First-principles data

LDA predicts that Cl incorporated on the S sublattice (next to 4 Zn) in Mg₂Zn₃S₄Se (I4̄m2, no. 119) (1 in 12) (remark: doubtful: it includes the strain energy of another functional's geometry) has an energy of substitution of 1.83 eV.